Computed values

Q: What does r2SCAN shifted to the HSE06 gap give for Cu6 S8 Si1 W1 in P6_3mc, hexagonal?
A: The long-wavelength index of refraction is 2.65, the high-frequency dielectric constant ε_∞ is 7.02, the real refractive index (589 nm) is 2.96, the birefringence in the long-wavelength limit is 0.010, the double refraction for 589 nm light is 0.003 and the direct-transition absorption onset at α = 1 × 10⁴ cm⁻¹ is 2.29 eV.

Task: estimate the r2SCAN meta-GGA result for a V_Sr× center in Ca1 Si1 Sr1 in F-43m, cubic (24-atom supercell).
Answer: mean outward displacement of first-shell atoms from the defect site 0.087 Å and maximum host-atom displacement Δr_max 0.206 Å